Computed values

Q: What does r2SCAN meta-GGA give for BaPdGa3 intermetallic (I4mm)?
A: The crystal density is 6.865 g/cc, the nearest-neighbor distance averaged over all atoms is 2.754 Å, the lattice parameter along the a axis is 4.483 Å, the lattice constant c is 10.90 Å and the avg. NN distance at the Pd site (5 neighbors) is 2.592 Å.

Q: What does DFT (PBEsol) give for KAuTe (F-43m)?
A: The crystal density is 7.113 g/cc, the nearest-neighbor distance averaged over all atoms is 3.021 Å, the lattice parameter along the a axis is 6.977 Å and the avg. NN distance at the K site (4 neighbors) is 3.021 Å.

Q: What does r2SCAN meta-GGA give for MoCrAs3 (molybdenum chromium arsenide) (C2/m)?
A: The crystal density is 7.25 g/cc.

Task: estimate the r2SCAN meta-GGA result for Fe4Mn2Ge2C (Fmmm).
Answer: crystal density 7.48 g/cc and bulk modulus under hydrostatic loading 138 GPa